At the r2SCAN level, HgCd2O3 (R-3m) shows a total magnetic moment of 0.00 μB per formula unit.

According to HSE06, BaCe2EuO6 (Pmc21) (remark: the magnetic order is undecided) has a net moment of 7.0 μB/formula unit.

According to PBE, D024 TiNi3 has a total spin moment per formula unit of 0.00 μB.

According to r2SCAN, KMgAs (P4/nmm) has a magnetic moment of 0.00 μB per formula unit.

According to r2SCAN, Sr7Mg16GaO24 (Fmm2) (remark: the magnetic order is undecided) has a magnetic moment of 1.00 μB/formula unit.

At the r²SCAN+rVV10 level, K2Mg(CO3)2 (P-3m1) shows a total spin moment of 0.00 μB per formula unit.

According to r²SCAN+rVV10, Cr2HfO8 (P-3m1) has a magnetic moment of 0.00 μB per formula unit.

At the r2SCAN level, FeAu2 (I4/mmm) shows a total magnetic moment per formula unit of 0.00 μB.